O3Rb2Ti (space group Cmce) by r²SCAN -> electronic permittivity behind the polarons 2.85, static permittivity behind the polarons 7.8, mean energy of the longitudinal polar phonons 38 meV